DFT results

crystal & space group & method & result \\
\hline
Bi$_{3}$SbSe$_{6}$ & R$\bar{3}$m & MACE-MPA-0+D3(BJ) (machine-learned potential) & cell volume (hexagonal axes, 60 atoms) 1667 Å³ \\
strontium bismuth oxide (Sr$_{5}$Bi$_{2}$O$_{2}$) & P4/mmm & SCAN & cell volume (9 atoms) 260.2 Å³; volume per atom 28.92 Å³ \\
copper tin chloride (Cu$_{2}$SnCl$_{6}$) & R3 & rVV10 & cell volume (hexagonal axes, 27 atoms) 636.0 Å³ \\
LiCaPbNbO6 & F-43m & GGA-PBEsol & cell volume (40 atoms) 535.6 Å³; volume per atom 13.39 Å³ \\
rhombohedral AgBiSe2 & R-3m & GGA-PBEsol & cell volume (hexagonal axes) 285.0 Å³; number of atoms in the cell 12; volume per atom 23.75 Å³ \\
GaPSe3Te & P1 & GGA-PBEsol & cell volume (6 atoms) 161.4 Å³ \\
C8H12CdN10O2 & Cc & r2SCAN+rVV10 & cell volume 1324 Å³; number of formula units Z 4; volume per atom 10.03 Å³ \\
CaAl$_{3}$ intermetallic & R$\bar{3}$m & r²SCAN & cell volume (hexagonal axes) 731.2 Å³; number of atoms in the cell 36 \\